Computed values

* rubidium hexachloroplumbate in Fm-3m, No. 225: GGA-PBEsol volume of the conventional unit cell (Z = 4) 1059 Å³
* zinc germanium nitride in R3m, No. 160: PW91 volume of the conventional unit cell (hexagonal axes, Z = 3) 145.1 Å³
* Sr4IBr7 in Cm: AM05 volume of the conventional unit cell 948.0 Å³, number of formula units Z 2, volume per atom 39.50 Å³
* Rb2CuCo3F12 in P-1, No. 2: r²SCAN+U volume of the conventional unit cell 269.5 Å³, number of atoms in the cell 18
* CuPt-ordered InGaP2 in R3m: HSE volume of the conventional unit cell (hexagonal axes) 276.0 Å³, number of atoms in the cell 12
* VTa2NbC4 in Pmmm, No. 47: GGA-PBEsol volume of the conventional unit cell (Z = 1) 83.92 Å³
* FePtNi2 in P4/mmm: r²SCAN volume of the conventional unit cell (4 atoms) 49.03 Å³
* Na2AgSn in F-43m, No. 216: LDA volume of the conventional unit cell 327.4 Å³, number of atoms in the cell 16
* HfZrInAl in P4mm, No. 99: PET-OMat-S (machine-learned potential) volume of the conventional unit cell (4 atoms) 82.08 Å³, volume per atom 20.52 Å³
* Sc3Se in Cmcm, No. 63: r²SCAN volume of the conventional unit cell 340.8 Å³, number of atoms in the cell 16
* MoWO6 in P4/mmm: GGA-PBE volume of the conventional unit cell 112.1 Å³, number of atoms in the cell 8
* KZr4N5 in R-3m, No. 166: r²SCAN volume of the conventional unit cell (hexagonal axes) 400.5 Å³, number of atoms in the cell 30, volume per atom 13.35 Å³
* Cs2LiGaCl6 in P4/mmm: PET-OMat-S (machine-learned potential) volume of the conventional unit cell 285.8 Å³, number of formula units Z 1, volume per atom 28.58 Å³
* FeVS2Se2 in P-6m2, No. 187: rVV10 volume of the conventional unit cell 111.4 Å³, number of atoms in the cell 6
* Ag2SnGeTe4 in Fmm2, No. 42: r²SCAN+rVV10 volume of the conventional unit cell 1013 Å³, number of atoms in the cell 32, volume per atom 31.67 Å³
* magnesium metagermanate in P2_1/m, No. 11: r²SCAN+D3(BJ) volume of the conventional unit cell (10 atoms) 118.4 Å³